First-principles data

Crystal & Space group & Theory & Remark & Ratio of bulk modulus to shear modulus & Longitudinal sound velocity v_L [km/s] & Shear-wave speed c_s [km/s] & v_m [km/s] & Debye characteristic temperature [K] & Minimum lattice thermal conductivity κ_min [W/(m·K)] \\
\hline
LaRhIrSi₂ & I4̄m2 & r²SCAN & metallic, and in good metals electrons carry most of the heat & 1.48 & 5.42 & 3.23 & 3.58 & 409 & 0.98 \\
BaLa₅In₆ & P2/m & r²SCAN & metallic, and in good metals electrons carry most of the heat & 2.10 & 3.15 & 1.70 & 1.90 & 179 & 0.36 \\
RbCrSnSe4 & Pm & r2SCAN+rVV10 & - & 1.76 & 3.50 & 1.99 & 2.21 & 214 & 0.44 \\
Sc2RuAg2 & I4/mmm & r²SCAN & metallic, and in good metals electrons carry most of the heat & 2.40 & 4.82 & 2.50 & 2.79 & 319 & 0.80 \\
ScAgGe & P6̄2m & r²SCAN & metallic, and in good metals electrons carry most of the heat & 1.71 & 5.19 & 2.97 & 3.30 & 373 & 0.89 \\
Mn6Ga29 & P-1 & r²SCAN & metallic, and in good metals electrons carry most of the heat & 1.49 & 4.67 & 2.78 & 3.08 & 359 & 0.87 \\
ScCu₂Au & Pmmn & r²SCAN & metallic, and in good metals electrons carry most of the heat & 3.96 & 4.10 & 1.78 & 2.01 & 242 & 0.69 \\
La₂ScIr₄Si₃ & P4̄m2 & r²SCAN & metallic, and in good metals electrons carry most of the heat & 2.52 & 4.80 & 2.44 & 2.74 & 309 & 0.77 \\
LaBiSb₂ & P4/mmm & r2SCAN+rVV10 & metallic, and in good metals electrons carry most of the heat & 4.37 & 3.08 & 1.29 & 1.46 & 141 & 0.33 \\
CoTi₃Se₆ & R3̄ & r²SCAN & - & 1.35 & 4.61 & 2.81 & 3.11 & 341 & 0.78 \\
Sc₃Ru₂Ga₄ & C2/m & r²SCAN & metallic, and in good metals electrons carry most of the heat & 1.92 & 5.41 & 3.00 & 3.34 & 387 & 0.96 \\
Fe₃Pt & Fm3̄m & r²SCAN & metallic, and in good metals electrons carry most of the heat & 2.54 & 5.11 & 2.60 & 2.91 & 368 & 1.0 \\